Computed values

Task: estimate the r2SCAN result for BiInSeS2 (space group P21/m).
Answer: net moment 0.00 μB/formula unit

Task: estimate the WC result for PtCuF4 (space group Immm) (remark: doubtful: the smearing may have much effect on the result).
Answer: net moment 0.00 μB/formula unit

Task: estimate the r²SCAN+rVV10 result for Ta7BiP (space group Pmmm).
Answer: net moment per formula unit 0.00 μB

Task: estimate the revTPSS result for TiFeO3 (space group Cmcm) (remark: other calculations of this phase find no net moment).
Answer: net magnetic moment 4.00 μB/formula unit

Task: estimate the PBE result for Y3Co13C2 (space group P6/mmm) (remark: another spin order may be lower).
Answer: total magnetic moment per formula unit 12.6 μB

Task: estimate the PBE result for CoCu (space group P4/nmm) (remark: another spin order may be lower).
Answer: total magnetic moment 1.47 μB per formula unit

Q: What does r2SCAN give for Li2PdGeO4 (space group Pnnm)?
A: The magnetic moment is 0.00 μB per formula unit.

Task: estimate the HSE06 result for Li2SrGe (space group Pmmn).
Answer: magnetic moment 0.00 μB/formula unit

Q: What does r2SCAN give for Pd2CuAgH2 (space group Cmmm)?
A: The magnetic moment per formula unit is 0.00 μB.

Task: estimate the r2SCAN result for Zr3Rh3In (space group Cmcm).
Answer: total magnetic moment 0.00 μB/formula unit

Task: estimate the BEEF-vdW result for HfZr2VN4 (space group Pmmm).
Answer: magnetic moment 0.00 μB per formula unit

Task: estimate the r2SCAN result for β-RbCrCl3 (space group C2/m) (remark: not the ground state).
Answer: total spin moment 4.0 μB/formula unit

Q: What does HSE06 give for CaDyIr2Al (space group C2) (remark: another spin order may be lower)?
A: The magnetic moment is 5.16 μB/formula unit.

Task: estimate the PBEsol result for TiBiTe2 (space group P-6m2).
Answer: total magnetic moment 0.17 μB/formula unit

Q: What does r²SCAN+rVV10 give for Na2Ca3PaTe6 (space group C2/m)?
A: The M_tot per f.u. is 0.00 μB.

Q: What does r²SCAN+rVV10 give for HfAl2Ge (space group I-4m2)?
A: The total magnetic moment is 0.00 μB/formula unit.

Q: What does r²SCAN+rVV10 give for Bi2CrS4 (space group P-1) (remark: the magnetic order is undecided)?
A: The magnetic moment per formula unit is 0.00 μB.

Task: estimate the r2SCAN result for YInSe2 (space group R-3m).
Answer: total magnetic moment 0.00 μB per formula unit

Q: What does r2SCAN give for Ga3AlP4 (space group P-43m)?
A: The M_tot per f.u. is 0.00 μB.

Q: What does HSEsol give for Ag16PbMg8Si7Se32 (space group P-42m)?
A: The total magnetic moment is 0.00 μB per formula unit.

Task: estimate the r²SCAN+rVV10 result for rubidium auride (RbAu) (space group F-43m).
Answer: magnetic moment per formula unit 0.00 μB

Q: What does r2SCAN give for U3P2S4 (space group Pmmn) (remark: the magnetic order is undecided)?
A: The total spin moment is 7.75 μB per formula unit.

Q: What does PBE give for rhodium diarsenide (RhAs2) (space group Pa-3)?
A: The net moment is 0.00 μB/formula unit.

Q: What does r²SCAN+rVV10 give for C24H36N2NiO8 (space group P1)?
A: The net magnetic moment is 2.00 μB per formula unit.